Calculated properties

the indium gallium titanium nitride In2Ga2TiN5 (space group R3m) was studied in GGA-PBEsol, where its cell volume V (hexagonal axes) equals 394.3 Å³ and its number of formula units Z equals 3.
Within r²SCAN, the iron silicide Fe5Si (space group P-3m1) is found to have a volume of the conventional unit cell (6 atoms) of 68.76 Å³.
Within PET-OMAD-S (machine-learned potential), the Ti-Nb-Ta-Al compound TiNb2TaAl8 (space group Cm) is found to have a volume of the conventional unit cell (Z = 2) of 378.6 Å³.
Li2MoO3 (space group P-1) was studied in r²SCAN+U+rVV10, where its unit-cell volume (Z = 2) equals 110.9 Å³.
the titanium molybdenum silicide TiMoSi (space group Ima2) was studied in PET-MAD-S 1.6 (machine-learned potential), where its unit cell volume equals 176.9 Å³ and its number of formula units Z equals 4.
Within r²SCAN, CuWO3F2 (space group P2_1/m) is found to have a unit cell volume of 178.4 Å³ and a number of formula units Z of 2.
Within GGA-PBEsol, BaBrI (space group P4/nmm) is found to have a unit cell volume (Z = 2) of 220.2 Å³.
the ytterbium ruthenium sulfide YbRuS3 (space group Pnma) was studied in SevenNet-0 (machine-learned potential) (remark: doubtful: it relaxed to a cell whose proportions differ from the given one's by over 8%), where its unit cell volume (20 atoms) equals 345.3 Å³.
TaSnS3Te (space group P3m1) was studied in rVV10, where its unit cell volume (Z = 1) equals 143.1 Å³.
In3AlP3Sb (space group Amm2) was studied in r²SCAN, where its cell volume (16 atoms) equals 424.3 Å³.
the La-Y-Mg compound La12YMg3 (space group P4/mmm) was studied in r²SCAN, where its volume of the conventional unit cell (16 atoms) equals 560.6 Å³.
Within r²SCAN, the calcium lanthanum rhodium germanide CaLaRh4Ge4 (space group P4/mmm) is found to have a unit cell volume (10 atoms) of 182.7 Å³.
Within r²SCAN+rVV10, GeSi7C8 (space group P3m1) is found to have a unit cell volume of 167.8 Å³, a number of atoms in the cell of 16 and a volume per atom of 10.49 Å³.
Ca6Cu2N4SO (space group I4/mmm) was studied in r²SCAN, where its unit-cell volume (28 atoms) equals 457.2 Å³ and its volume per atom equals 16.33 Å³.
Within HSE, the Co-Au-Sn compound CoAuSn4 (space group P4/mmm) is found to have a conventional cell volume (Z = 1) of 131.7 Å³.
the lanthanum yttrium copper oxide LaYCu2O6 (space group R32) was studied in LDA, where its unit cell volume (hexagonal axes, 30 atoms) equals 322.4 Å³ and its volume per atom equals 10.75 Å³.
Ti5CN3 (space group R-3m) was studied in r²SCAN, where its unit cell volume (hexagonal axes) equals 1145 Å³, its number of formula units Z equals 12 and its volume per atom equals 10.60 Å³.
Within PET-OMAD-S+D3(BJ) (machine-learned potential), C14H8Se2 (space group P2_1/c) is found to have a unit cell volume (Z = 2) of 522.3 Å³ and a volume per atom of 10.88 Å³.
Within r²SCAN, the Zn-In compound ZnIn4 (space group I4/m) is found to have a conventional cell volume (Z = 2) of 239.7 Å³.
Within r²SCAN, the Mn-Pd-Pt compound Mn4Pd4Pt5 (space group I4/m) is found to have a volume of the conventional unit cell of 387.4 Å³ and a number of formula units Z of 2.
Within GGA-PBEsol, V6AlSiC4 (space group P-6m2) is found to have a conventional cell volume (Z = 1) of 125.9 Å³.
Within r²SCAN, the strontium scandium bismuth oxide Sr2ScBiO6 (space group R-3) is found to have a unit cell volume (hexagonal axes) of 415.1 Å³ and a number of atoms in the cell of 30.
the Pd-In compound PdIn2 (space group I4/mcm) was studied in LDA, where its cell volume V (Z = 4) equals 233.6 Å³ and its volume per atom equals 19.47 Å³.
CsMg4P2As (space group P4/mmm) was studied in r²SCAN, where its conventional cell volume equals 207.6 Å³, its number of atoms in the cell equals 8 and its volume per atom equals 25.95 Å³.